DFT results

Within CHGNet 0.3.0 (machine-learned potential), VPt (P2_1/m) is found to have a conventional cell volume (4 atoms) of 57.15 Å³.